Computed values

Compound & Symmetry & Method & Remark & Result \\
\hline
Na$_2$CaAu$_3$ & P$\bar{3}$m1 & DFT-r2SCAN & - & unit cell volume 132.1 Å³; number of formula units Z 1; volume per atom 22.02 Å³ \\
KNdSe$_2$ & R$\bar{3}$m & SevenNet-0 (machine-learned potential) & not the ground state & unit cell volume (hexagonal axes) 380.8 Å³; number of formula units Z 3; volume per atom 31.74 Å³ \\
Nb$_2$VRu$_3$ & Pmma & DFT-r2SCAN & - & cell volume V (12 atoms) 179.8 Å³; volume per atom 14.98 Å³ \\
Ti3TaSi2 & Cmmm & DFT-PBEsol & - & conventional cell volume (Z = 2) 181.3 Å³ \\
Pt$_3$Ag & Cmmm & EAM (force field) & - & unit-cell volume 120.4 Å³; number of formula units Z 2 \\
cubic SrMoO$_3$ & Pm$\bar{3}$m & DFT-r2SCAN & - & unit cell volume (Z = 1) 62.65 Å³ \\
AuInBi & P3m1 & MACE-MPA-0 (machine-learned potential) & - & unit cell volume (Z = 3) 245.9 Å³ \\
InGaAlP$_3$ & Cm & DFT-PBEsol & - & volume of the conventional unit cell 262.0 Å³; number of formula units Z 2 \\
BaCuAlSi$_2$ & I$\bar{4}$m2 & MACE-MPA-0 (machine-learned potential) & - & unit cell volume (Z = 2) 201.6 Å³; volume per atom 20.16 Å³ \\
TiW & Fd$\bar{3}$m & DFT-r2SCAN & - & unit cell volume 257.9 Å³; number of atoms in the cell 16; volume per atom 16.12 Å³ \\
Ta4C2N & P-3m1 & r2SCAN+rVV10 & - & cell volume (Z = 1) 84.14 Å³; volume per atom 12.02 Å³ \\
MgAuAl & Cmcm & PET-OMAD-S (machine-learned potential) & - & unit cell volume (Z = 4) 214.7 Å³ \\
CsInCl$_3$ & Fm$\bar{3}$m & DFT-PBEsol & - & volume of the conventional unit cell 1290 Å³; number of atoms in the cell 40 \\
CoCl2 & I-43m & r2SCAN+U+rVV10 & - & unit cell volume 1152 Å³; number of formula units Z 12 \\
MgBeZn$_2$S$_4$ & P3m1 & DFT-r2SCAN & - & volume of the conventional unit cell 152.4 Å³; number of atoms in the cell 8 \\
RbMn$_4$CrS$_8$ & Cm & DFT-PBEsol & - & conventional cell volume (28 atoms) 459.9 Å³ \\
Na2Mn3O4 & P-3m1 & r2SCAN+U & - & conventional cell volume (Z = 2) 238.9 Å³ \\
BaCuB2O5 & C2 & r2SCAN+U & - & cell volume 236.7 Å³; number of atoms in the cell 18 \\
PbBiAsS$_5$ & P$\bar{1}$ & SevenNet-0 (machine-learned potential) & - & volume of the conventional unit cell 433.8 Å³; number of formula units Z 2 \\
CsCu$_2$Br$_3$ & Cmcm & revPBE & - & volume of the conventional unit cell (24 atoms) 861.6 Å³; volume per atom 35.90 Å³ \\
Mg2Hg2ZnCd3S8 & Pm & MACE-MPA-0 (machine-learned potential) & - & volume of the unit cell 398.0 Å³; number of atoms in the cell 16 \\
LuLiSn$_2$ & P4/nmm & DFT-r2SCAN & - & unit cell volume (Z = 2) 181.8 Å³ \\
Sr3Sc2O5Br2 & I4/mmm & HSE06+D3 & - & cell volume 404.9 Å³; number of formula units Z 2 \\
ZrSe & I4$_1$md & DFT-r2SCAN & - & unit cell volume (Z = 4) 161.2 Å³ \\
Sb$_2$Se$_3$S & Cm & HSE06+D3(BJ) & - & cell volume V 304.6 Å³; number of formula units Z 2 \\
La$_4$Zn$_8$In$_3$Ga & Fmm2 & DFT-r2SCAN & - & unit cell volume (64 atoms) 1398 Å³ \\
LaPtInO$_6$ & P312 & OFR2 & - & cell volume (Z = 1) 127.3 Å³ \\
FeReF$_7$ & C2/c & r2SCAN+U+rVV10 & - & cell volume 536.4 Å³; number of formula units Z 4 \\
cotunnite (PbCl2) & Pnma & PET-OMATPES (a learned potential that was trained on r2SCAN), at its own relaxed structure and not DFT's & - & unit cell volume (12 atoms) 320.5 Å³ \\
TiSi & Cmmm & DFT-PBEsol & - & unit cell volume 56.40 Å³; number of formula units Z 2; volume per atom 14.10 Å³ \\
SnZrS$_3$Se & Cm & r2SCAN+D3(BJ) & - & unit cell volume (Z = 2) 287.6 Å³ \\
GaIrSe3 & C2/m & r2SCAN+rVV10 & - & unit cell volume (20 atoms) 420.8 Å³; volume per atom 21.04 Å³ \\